{"formula": "BaYF5", "sg": "C2/c", "case": "(010) surface", "xc": "DFT-r2SCAN", "E_surf [J/m2]": 0.5}
{"formula": "ScGeTaO6", "sg": "P42nm, no. 102", "case": "(100)-oriented surface, 4.6 Å film", "xc": "DFT-HSE06", "E_surf [J/m2]": 1.0}
{"formula": "MgBeMn2Ga4Mo3O16", "sg": "P3m1", "case": "(10-12) surface", "xc": "DFT-r2SCAN", "remark": "may be polar", "E_surf [J/m2]": 1.4}
{"formula": "CuGeP2", "sg": "I-42d, no. 122", "case": "(110)-oriented surface, 5.6 Å film", "xc": "DFT-PBEsol", "E_surf [J/m2]": 1.0}